DFT results

When TlLi2Cl5 (I4mm) is calculated with r2SCAN (remark: doubtful), the hole effective mass (harmonic mean over directions) is 1.292 m0.